{"formula": "zincblende HgTe", "xc": "r²SCAN+rVV10", "cell volume V [Å³]": 277.9, "number of atoms in the cell": 8, "volume per atom [Å³]": 34.74}
{"formula": "BaAu4As2", "sg": "C2/m, monoclinic", "xc": "r²SCAN", "cell volume V [Å³]": 346.3, "number of atoms in the cell": 14}
{"formula": "NaSnS", "sg": "P-3m1, trigonal", "xc": "r²SCAN+rVV10", "cell volume V [Å³]": 173.5, "number of formula units Z": 2}
{"formula": "MoIr", "sg": "P4/mmm, tetragonal", "xc": "GGA-PBEsol", "cell volume V [Å³]": 29.11, "number of formula units Z": 1}